First-principles data

Mg at the Ga position in Sr$_3$GaN$_3$ in P6$_3$/m was studied in r2SCAN with HSE06 band edges, where its (0/3+) charge transition level above the VBM equals 0.32 eV, its (0/3+) charge transition level below the CBM equals 1.10 eV, its (1-/0) charge transition level above the VBM equals 0.66 eV and its (1-/0) charge transition level below the CBM equals 0.76 eV.
Sc$_3$RhPd$_2$Ga$_3$ in P$\bar{6}$2m was studied in DFT (r2SCAN), where its interband ε$_2$ averaged over 800–2500 nm equals 34.
Within r2SCAN+U, Rb2Pu(PO4)2 in P-3 is found to have a magnetic moment of 0.31 μ_B/atom.
PbBi$_2$CdO$_6$ in R3 was studied in DFT (r2SCAN), where its vibrational contribution to the free energy at 50 K equals 47 meV per atom, its vibrational contribution to the free energy at 100 K equals 43 meV per atom, its vibrational contribution to the free energy at 200 K equals 28 meV per atom, its vibrational contribution to the free energy at 600 K equals -111 meV per atom and its vibrational contribution to the free energy at 1000 K equals -321 meV per atom.
Within r2SCAN+U, KMnPaO$_5$ in C2/c is found to have a distance between the nearest manganese and oxygen atoms of 1.78 angstrom, a distance between the nearest protactinium and oxygen atoms of 2.12 angstrom and a distance between the nearest potassium and oxygen atoms of 2.58 angstrom.
Within DFT (r2SCAN), Ga$_{12}$Al$_6$Sn in R$\bar{3}$m is found to have a CIE 1976 lightness of 94, a redness (a*) of 0.00, a b* (CIELAB color) of 0.00 and a C* value in CIELAB color space of 0.00.
Within DFT (PBEsol), Ta$_4$OsBeSi$_2$ in I4/mcm is found to have a compression modulus of 238 GPa.
RbAgH$_2$Cl$_4$ in I222 was studied in r2SCAN+rVV10, where its Bader volume averaged over Rb sites equals 26.5 Å³, its Bader volume averaged over Ag sites equals 23.2 Å³, its Bader volume averaged over H sites equals 2.6 Å³ and its Bader volume averaged over Cl sites equals 30.3 Å³.
SrPdAuGa$_2$ in I$\bar{4}$m2 was studied in DFT (r2SCAN), where its zz component of the Sr electric-field-gradient tensor in its principal axis system equals -2.83 ×10²¹ V/m², its (V$_{xx}$ − V$_{yy}$)/V$_{zz}$ at the Sr site equals 0.00, its unsigned quadrupole coupling constant (QCC) of Sr equals 20.9 MHz, its frequency of the uppermost Sr NQR line equals 3.48 MHz, its zz component of the Pd electric-field-gradient tensor in its principal axis system equals 5.76 ×10²¹ V/m² and its (V$_{xx}$ − V$_{yy}$)/V$_{zz}$ at the Pd site equals 0.00.
Mg$_2$IrSn in P6$_3$/mmc was studied in DFT (r2SCAN), where its interband imaginary permittivity ε″ at 3 eV equals 6.4 and its interband imaginary permittivity ε″ at 5 eV equals 8.4.
Sr$_3$Hg$_2$(100) in P4/mbm (terminated by a half-occupied layer of Sr over Hg) was studied in DFT (r2SCAN), where its isotropic surface stress f (tensile positive) equals 0.4 N/m.
LiTiO(PO4) in Pnma was studied in DFT (r2SCAN) (remark: without LO-TO splitting), where its highest phonon wavenumber at q = 0 (without LO–TO splitting) equals 1143 cm-1.
defect chalcopyrite HgGa$_2$S$_4$ in I$\bar{4}$ was studied in vdW-DF2, where its formation energy per atom equals -0.53 eV/atom.
Within r2SCAN+rVV10, VTe$_3$ in Cmcm (remark: metallic, and in good metals electrons carry most of the heat) is found to have a K/G of 1.48, a longitudinal sound velocity of 3.26 km s⁻¹, a transverse sound velocity of 1.94 km s⁻¹, an average sound velocity of 2.15 km s⁻¹, a Debye temperature (Θ$_D$) of 218 K and a minimum lattice thermal conductivity of 0.46 W/m-K.
Ga5As4P in I-4 was studied in r2SCAN+rVV10, where its density ρ equals 5.13 g/cm3, its energy relative to competing phases equals 2 meV per atom and its cohesive energy equals 3.55 eV/atom.
Within DFT (r2SCAN), PdCo$_2$PtSn$_2$ in P3m1 is found to have a magnetic moment of 0.50 μ_B/atom.